DFT results

Task: estimate the DFT-HSE06 result for the (11-20) surface of NaS7SiY3 (P63) (terminated by half a plane of Na2Si2S2 over 2 S, from the bulk band edges).
Answer: surface ionization energy 6.3 eV

Task: estimate the HSE12 result for GeS2Se6Sn3 (P3m1) (-1.2% strain applied along the [1-100] axis).
Answer: calculated band gap 0.7 eV

Task: estimate the DFT-r2SCAN result for Mn3Pd4Sn (I4/mmm).
Answer: unscreened plasma energy of free electrons 3.52 eV, least unscreened plasma energy over polarisations 3.12 eV, plasmonic quality −ε1/ε2 at 633 nm 0.06, sunlight absorbed by an opaque piece 41 %, daylight through a 10 nm film 21 % and width of hyperbolic range 0.00 eV

Q: What does r²SCAN+rVV10 give for RbTiICl4 (C2/m)?
A: The field gradient Vzz (Rb) is -2.18 ×10²¹ V/m², the field gradient's asymmetry (Rb) is 0.31, the quadrupole coupling size (Rb) is 7.02 MHz, the highest NQR line (Rb) is 3.57 MHz, the field gradient Vzz (Ti) is -1.30 ×10²¹ V/m² and the field gradient's asymmetry (Ti) is 0.16.

Task: estimate the TASK result for LuSe5 (Cmcm).
Answer: density of states within about 0.4 eV of the Fermi level 0.440 states/eV per atom

Q: What does r²SCAN+rVV10 give for praseodymium bromide (11-20) (P63/m) deposited on thallium antimony telluride (10-14) (R-3m), coincidence cell 4?
A: The work of separation is 0.192 J/m², the shortest distance across is 3.51 Å and the interface dipole is -0.0791 eV.

Task: estimate the r²SCAN with spin–orbit coupling result for hole carriers in Cd2MgS3 (Cmc21).
Answer: highest power factor over relaxation time (300 K) 13 ×10¹⁰ W/(m K² s), highest power factor over relaxation time (600 K) 34 ×10¹⁰ W/(m K² s) and highest power factor over relaxation time (900 K) 50 ×10¹⁰ W/(m K² s)

Task: estimate the r²SCAN+rVV10 result for K2UNp2S6 (C2/m).
Answer: hole mass (along a) 5.1 m_e and hole mass (along b) 5.5 m_e

Q: What does DFT-HSE06 give for magnesium germanium arsenide (110) (I-42d) on cadmium tin phosphide (110) (I-42d) (remark: not checked against measurements)?
A: The valence offset (film less substrate) is 0.02 eV and the conduction offset (film less substrate) is 0.34 eV.

Task: estimate the r²SCAN+rVV10 with HSE06 band edges result for terbium on the lanthanum site (Tb_La) in rock-salt LaP (Fm-3m) (in the growth environment that most promotes this defect).
Answer: formation energy with Fermi level at valence band top (charge 0) 0.24 eV

Q: What does r²SCAN+U+rVV10 give for CoCs2O4Pd (C2/m)?
A: The field gradient Vzz (Cs) is 6.39 ×10²¹ V/m², the field gradient's asymmetry (Cs) is 0.69, the quadrupole coupling size (Cs) is 0.530 MHz, the highest NQR line (Cs) is 0.108 MHz, the field gradient Vzz (Co) is -6.57 ×10²¹ V/m² and the field gradient's asymmetry (Co) is 0.43.

Task: estimate the DFT-r2SCAN result for YAlN2 (P3m1).
Answer: lowest optical phonon at the zone centre (negative if imaginary) 175.3 cm⁻¹, mean lattice thermal conductivity at 300 K 20.71 W/(m K), lattice thermal conductivity across the c axis at 300 K 21.92 W/(m K), lattice thermal conductivity along the c axis at 300 K 18.29 W/(m K) and mean lattice thermal conductivity at 300 K with a single isotope of each element 20.72 W/(m K)

Task: estimate the DFT-r2SCAN result for the (1 0 0) surface of Nb4NiSi (P4/mcc) (terminated by half a plane of Ni over Nb).
Answer: tensile surface stress averaged over directions 3.5 N/m

Q: What does DFT-PBEsol give for AgAl3Ir2Zr3 (P-62m)?
A: The elastic constant C33 is 177.7 GPa, the elastic constant C44 is 95.74 GPa, the Poisson's ratio (Hill average) is 0.313, the longitudinal speed of sound in a polycrystal is 5.263 km/s, the transverse speed of sound in a polycrystal is 2.746 km/s and the elastic Debye temperature is 353.0 K.

Task: estimate the DFT-r2SCAN result for NdOs2 (P63/mmc).
Answer: colour CIELAB (L*) 83, colour CIELAB (a*) 2, colour CIELAB (b*) 3 and colour CIELAB (C*) 3

Q: What does r²SCAN with spin–orbit coupling give for hole carriers in Ca3HfN6Zr2 (C2/m) (remark: The undoped crystal's own electrons and holes change the coefficient by 10 μV/K or more up to 10¹⁸ per cm³ at 900 K, and the second set's often at heavier doping and lower temperature too. Those values hang on the gap, and on giving electrons and holes the same relaxation time. r2SCAN usually makes a gap too narrow. HSE06 gives these bands a gap of 1.38 eV)?
A: The Seebeck coefficient at 600 K (doping 1e+18 per cm³) is 564 μV/K, the Seebeck coefficient at 600 K (doping 1e+19 per cm³) is 369 μV/K, the Seebeck coefficient at 600 K (doping 1e+20 per cm³) is 188 μV/K and the Seebeck coefficient at 600 K (doping 1e+21 per cm³) is 76 μV/K.

Task: estimate the DFT-r2SCAN result for Nb6O16Sr (Amm2).
Answer: field gradient Vzz (Sr) 8.11 ×10²¹ V/m², field gradient's asymmetry (Sr) 0.37, quadrupole coupling size (Sr) 59.8 MHz and highest NQR line (Sr) 9.86 MHz

Q: What does DFT-r2SCAN give for Sr2Sc2O5 (C2/m)?
A: The lowest optical phonon at the zone centre (negative if imaginary) is 113.8 cm⁻¹, the mean lattice thermal conductivity at 300 K is 5.467 W/(m K) and the mean lattice thermal conductivity at 300 K with a single isotope of each element is 5.473 W/(m K).

Task: estimate the DFT-r2SCAN result for NbRu6Al5 (Immm).
Answer: calculated band gap 0.0 eV

Q: What does DFT-r2SCAN give for RuPt8 (I4/mmm)?
A: The field gradient Vzz (Ru) is -1.36 ×10²¹ V/m², the field gradient's asymmetry (Ru) is 0.00, the quadrupole coupling size (Ru) is 15.1 MHz and the highest NQR line (Ru) is 4.54 MHz.

Task: estimate the DFT-r2SCAN result for Ra2Ag5CmS6 (C2/m).
Answer: mean Bader basin volume (Ag) 20.1 Å³, mean Bader basin volume (Ra) 29.8 Å³, mean Bader basin volume (Cm) 19.8 Å³ and mean Bader basin volume (S) 26.6 Å³

Task: estimate the GFN1-xTB (tight binding) result for Mo3S5Se (R3) (remark: doubtful: it relaxed to a cell whose proportions differ from the given one's by over 8%).
Answer: volume 19 Å³/atom

Task: estimate the r²SCAN+D3(BJ) result for Bi2O4Sr (C2/m) (remark: without LO-TO splitting).
Answer: highest zone-center phonon frequency 680 cm-1

Q: What does HSE12s give for AgV3 (Cmmm) (remark: doubtful: it relaxed to a cell whose proportions differ from the given one's by over 8%)?
A: The density of states within about 0.2 eV of the Fermi level is 0.679 states/eV per atom, the mean Fermi velocity is 4.409 10⁵ m/s, the shear modulus (Hill average) is 46.44 GPa, the Young's modulus (Hill average) is 127.8 GPa, the Poisson's ratio (Hill average) is 0.376 and the longitudinal speed of sound in a polycrystal is 5.513 km/s.

Task: estimate the r²SCAN with HSE06 band edges result for nitrogen on the arsenic site (N_As) in As2CaGa2 (R-3m) (in the growth environment that most promotes this defect) (remark: further charges may be stable).
Answer: formation energy with Fermi level at valence band top (charge 0) 1.66 eV, formation energy with Fermi level at valence band top (charge -2) 2.09 eV and formation energy with Fermi level at valence band top (charge -4) 3.09 eV

Task: estimate the r²SCAN+rVV10 with HSE06 band edges result for a vacancy on the selenium sublattice (V_Se) in GeSb2Se4 (R-3m) (Wyckoff position 6c at (0, 0, 0.13), growth conditions giving the defect its lowest formation energy) (remark: further charges may be stable).
Answer: formation energy with Fermi level in mid gap 0.64 eV

Q: What does HSE06 with spin–orbit coupling give for holes in YAlO3 (R-3c)?
A: The Seebeck coefficient at 900 K (doping 1e+18 per cm³) is 809 μV/K, the Seebeck coefficient at 900 K (doping 1e+19 per cm³) is 611 μV/K, the Seebeck coefficient at 900 K (doping 1e+20 per cm³) is 416 μV/K and the Seebeck coefficient at 900 K (doping 1e+21 per cm³) is 235 μV/K.

Q: What does revTPSS give for CaCu5-type Co5La (P6/mmm)?
A: The formation energy is 0.1 eV/atom.

Task: estimate the r²SCAN+rVV10 result for Fr5H3I2 (C2/m).
Answer: field gradient Vzz (I) 1.61 ×10²¹ V/m², field gradient's asymmetry (I) 0.31, quadrupole coupling size (I) 26.8 MHz and highest NQR line (I) 7.91 MHz

Q: What does DFT-r2SCAN give for GaIr4Ta3 (Pmmm)?
A: The wavelength (dip in reflectance) is 720 nm and the reflectance (dip in reflectance) is 44 %.

Q: What does DFT-r2SCAN give for AsBa4BiSb2Zn2 (Pm)?
A: The mean distance from the Zn site to its first shell of neighbours is 2.995 Å.

Q: What does r²SCAN+rVV10 give for Ag2TiNbS4 (P3)?
A: The volume is 19 Å³/atom.